compound; space group; theory; 2p orbital population per C atom (occupied states); carbon 2p band centre (filled states only, Fermi level at zero) [eV]
Zr2Cr4Zn3C3 (zirconium chromium zinc carbide); C2/c; r2SCAN; 3.3; -4.27